{"formula": "InCu3Pd4", "sg": "#123", "xc": "r2SCAN meta-GGA", "real part of the dielectric function at 633 nm": -8.2, "imaginary permittivity ε″ at 633 nm": 18}
{"formula": "Al9Zn2Y3", "sg": "#71", "xc": "r2SCAN meta-GGA", "real part of the dielectric function at 633 nm": -0.81, "imaginary permittivity ε″ at 633 nm": 31}